Calculated properties

Na3Cu(NO3)(P2O7)·3H2O (P21/m)
functional: HSE06
sizes of the largest moments within atomic spheres (Cu): 0.78 μB